trigonal ordered SbSeBr0.75Cl0.25 (P3m1, No. 156) by r²SCAN (remark: doubtful: it includes the strain energy of another functional's geometry) => SbSeCl–SbSeBr mixing energy (P3m1 endmembers as reference) 0.446 meV atom⁻¹